PBE predicts that Ba2TbNbO6 (space group I4/m) has a unit cell volume (20 atoms) of 309.4 Å³ and a volume per atom of 15.47 Å³.